Computed values

RbAgMn₃Se₄ [No. 35] by r²SCAN+rVV10 -> conventional cell volume (Z = 4) 1003 Å³, volume per atom 27.87 Å³
FrNaLiP [No. 31] by GGA-PBEsol -> unit cell volume 227.3 Å³, number of atoms in the cell 8, volume per atom 28.41 Å³
Zr₂NSe₂ [No. 166] by r²SCAN -> volume of the conventional unit cell (hexagonal axes, Z = 3) 293.9 Å³
Heusler MnCo2Si [Fm-3m] by LDA -> unit cell volume (Z = 4) 166.9 Å³, volume per atom 10.43 Å³